{"compound": "Er₃O₂F₅", "space_group": "#62", "method": "DFT-r2SCAN", "Froehlich coupling parameter of the electron polaron": 3.22, "electron polaron binding energy Ep [meV]": 174, "effective mass of the electron polaron [m0]": 1.1, "hole polaron coupling constant (Froehlich alpha)": 9.19, "effective longitudinal optical phonon frequency [meV]": 52}
{"compound": "monoclinic Cr₃Se₄", "space_group": "#12", "method": "DFT-PBEsol", "ħω_p (majority spin) [eV]": 1.8, "N(EF) for majority spin [per eV per atom]": 0.20, "λep for majority-spin carriers": 0.30, "spin-resolved λtr for the majority channel": 0.35, "minority-spin plasma energy [eV]": 1.5, "minority-spin electronic density of states N_↓(EF) [per eV per atom]": 0.15}
{"compound": "Bi2NiMnO6", "space_group": "P21/c", "method": "DFT-r2SCAN", "calculated VBM–CBM gap [eV]": 1.24}
{"compound": "La2CuZn7", "space_group": "P-4m2", "method": "DFT-r2SCAN", "La 5d projected DOS at the Fermi level (states/eV per La atom)": 1.46, "La 4f projected DOS at the Fermi level (states/eV per La atom)": 0.11, "Cu 3d projected DOS at the Fermi level (states/eV per Cu atom)": 0.088, "Zn 3d projected DOS at the Fermi level (states/eV per Zn atom)": 0.010}
{"compound": "MnS(100) [Fm3̄m]/Sb₂Se₃(101) [Pnma] heterointerface", "method": "r2SCAN+rVV10 with HSE06 band edges", "valence band lineup (film measured from the substrate) [eV]": 0.82, "conduction band lineup (film measured from the substrate) [eV]": 2.30}
{"compound": "AgCuAl₂O₄", "space_group": "#187", "system": "F-on-O substitution (F_O), 2g site at (0, 0, 0.18), under growth conditions most favorable to the defect", "method": "r2SCAN with HSE06 band edges", "remark": "further charges may be stable", "E_form (EF at midgap) [eV]": 1.83}
{"compound": "SrSiN₂", "space_group": "#14", "system": "Li-on-Sr substitution (Li_Sr)", "method": "r2SCAN with HSE06 band edges", "remark": "further charges may be stable", "charge-state transition level (−/0) referenced to the VBM [eV]": 0.50, "charge-state transition level (−/0) under the CBM [eV]": 3.58}
{"compound": "Ce₃Si₆N₁₁", "space_group": "#100", "method": "DFT-r2SCAN", "E_f [eV/atom]": -1.50}
{"compound": "NiZnGa", "space_group": "#131", "method": "DFT-r2SCAN", "E_f [eV/atom]": -0.29}
{"compound": "LiAlBr4", "space_group": "I-4", "method": "DFT-HSE06", "calculated VBM–CBM gap [eV]": 5.72}
{"compound": "NaMgSb", "space_group": "P4/nmm", "system": "holes", "method": "r2SCAN + SOC", "highest power factor normalised by the relaxation time at 300 K [×10¹⁰ W/(m K² s)]": 12, "highest power factor normalised by the relaxation time at 600 K [×10¹⁰ W/(m K² s)]": 37, "highest power factor normalised by the relaxation time at 900 K [×10¹⁰ W/(m K² s)]": 60}
{"compound": "Ta₃CrSe₈", "space_group": "#187", "system": "neutral native Se interstitial (Seᵢ), 36 atoms per supercell", "method": "PBEsol+DMFT", "remark": "not the ground state", "largest lasting magnetic moment of any d shell in the paramagnetic regime [μ_B]": 2.273, "max. d-shell μ_inst [μ_B]": 2.851}
{"compound": "Mg(BH₄)₂ (magnesium borohydride)", "space_group": "#102", "method": "DFT-r2SCAN", "remark": "has imaginary modes", "frequency of the most unstable phonon mode [1/cm]": -232, "frequency of the highest phonon mode [1/cm]": 2552}
{"compound": "CdRuNiPb", "space_group": "#216", "method": "DFT-HSE06", "calculated VBM–CBM gap [eV]": 0.00}
{"compound": "Cs₂CdZnF₆", "space_group": "#225", "method": "MS2", "mean atomic volume [Å³ per atom]": 16.5}
{"compound": "Na2GeCl4", "space_group": "Cmmm", "method": "revTPSS", "E_f [eV/atom]": -1.41}
{"compound": "ScGe₂SbTe₅", "space_group": "#156", "system": "at p = 1 GPa", "method": "DFT (LDA)", "calculated direct band gap [eV]": 0.440}
{"compound": "Sr₄PbSnS₆", "space_group": "#12", "method": "sX-LDA", "strong-absorption onset (α = 10 μm⁻¹) [eV]": 2.209, "589 nm reflectivity [%]": 30.09, "n at 589 nm": 3.429, "optical extinction coefficient at a wavelength of 589 nm": 0.074, "n at 193 nm": 1.396, "optical extinction coefficient at a wavelength of 193 nm": 1.274}
{"compound": "HfZrO4", "space_group": "I41md", "method": "DFT-r2SCAN", "Vzz at the Hf nucleus [×10²¹ V/m²]": 15.4, "asymmetry parameter η of the Hf EFG tensor": 0.03, "unsigned quadrupole coupling constant (QCC) of Hf [MHz]": 1253, "highest ν_NQR(Hf) [MHz]": 268, "Vzz at the Zr nucleus [×10²¹ V/m²]": 6.01, "asymmetry parameter η of the Zr EFG tensor": 0.02}
{"compound": "ZnVO₃F", "space_group": "#11", "system": "calculated at 300 K", "method": "DFT-r2SCAN", "100 × F_cubic/F_harmonic at classical thermal displacements": 15, "percent of heat-carrying phonon scattering due to four-phonon processes": 19, "percent of lattice heat conduction due to interband phonon tunneling": 32}
{"compound": "ZrCuGeAs", "space_group": "#129", "system": "hole carriers", "method": "r2SCAN + SOC", "remark": "The undoped crystal's own electrons and holes change the coefficient by 10 μV/K or more up to 10²¹ per cm³ at 300 K, up to 10²¹ at 600 K and up to 10²¹ at 900 K, and the second set's often at heavier doping and lower temperature too. Those values, of which some even have their sign reversed, hang on the overlap, and on giving electrons and holes the same relaxation time. r2SCAN can close a real gap", "S at carrier concentration 1e+18 cm⁻³ and T = 300 K [uV/K]": -9, "S at carrier concentration 1e+19 cm⁻³ and T = 300 K [uV/K]": -9, "S at carrier concentration 1e+21 cm⁻³ and T = 300 K [uV/K]": -4}
{"compound": "Heusler TmPd₂In", "method": "DFT-r2SCAN", "bulk modulus B0 [GPa]": 121}
{"compound": "MgMoRh₆", "space_group": "#123", "method": "DFT-r2SCAN", "Re εr at 633 nm wavelength": -9.3, "optical dielectric constant (imaginary part, 633 nm)": 47}
{"compound": "Sc₂RhAg", "space_group": "#123", "method": "DFT-r2SCAN", "E_f [eV/atom]": -0.66}